According to r²SCAN, Rh5Ga4Sn (P4/mmm) has a volume of the unit cell (10 atoms) of 142.3 Å³.